DFT results

We ran PET-OMAD-S (machine-learned potential) on Cd6MgSeTe6 (Cm) and found that its volume of the conventional unit cell (28 atoms) is 929.0 Å³ and its volume per atom is 33.18 Å³.

We ran LDA on ordered In0.5Al0.5P (P3m1) and found that its volume of the conventional unit cell (4 atoms) is 90.28 Å³ and its volume per atom is 22.57 Å³.

We ran GFN1-xTB (tight binding) on Al2InGa2P3As2 (Cm) and found that its volume of the conventional unit cell (20 atoms) is 454.2 Å³ and its volume per atom is 22.71 Å³.

We ran r²SCAN on Fe7Sn7F34 (C2/m) (remark: not the ground state) and found that its volume of the conventional unit cell (96 atoms) is 1360 Å³.

When AlAsSi4 (P3m1) is calculated with r²SCAN+rVV10, the volume of the conventional unit cell (6 atoms) is 126.2 Å³ and the volume per atom is 21.04 Å³.

We ran r²SCAN on RhTa2Zn (P4/mmm) and found that its volume of the conventional unit cell (Z = 3) is 190.2 Å³.

We ran r²SCAN on ordered HfSe0.5S0.5 (P-3m1) and found that its volume of the conventional unit cell (16 atoms) is 288.8 Å³.

When BaSrO2 (Fd-3m) is calculated with r²SCAN+rVV10, the volume of the conventional unit cell is 1213 Å³ and the number of formula units Z is 16.

When In2S3 (R-3) is calculated with r²SCAN, the volume of the conventional unit cell (hexagonal axes) is 693.4 Å³ and the number of formula units Z is 6.

We ran HISS on C3Hf4N (Pm-3m) and found that its volume of the conventional unit cell (8 atoms) is 97.47 Å³ and its volume per atom is 12.18 Å³.

When BaGa2Te4 (I422) is calculated with HSE06, the volume of the conventional unit cell (Z = 2) is 499.1 Å³.

When GaO (I4/mmm) is calculated with PBEsol, the volume of the conventional unit cell is 109.6 Å³ and the number of atoms in the cell is 8.

When C24H15BiF6O8S8 (P-1) is calculated with rVV10, the volume of the conventional unit cell is 705.1 Å³ and the number of atoms in the cell is 62.

We ran r²SCAN on As6Ga5In (P3m1) and found that its volume of the conventional unit cell (12 atoms) is 284.1 Å³.

We ran HSE06 on Cr2Mo8Ta (C2/m) and found that its volume of the conventional unit cell (22 atoms) is 328.4 Å³.

When InAl6PAs6 (Imm2) is calculated with PBE, the volume of the conventional unit cell (Z = 2) is 669.4 Å³ and the volume per atom is 23.91 Å³.